Calculated properties

When Sr6In5 (Immm) is calculated with r2SCAN meta-GGA, the states at the Fermi level is 0.47 per eV per atom.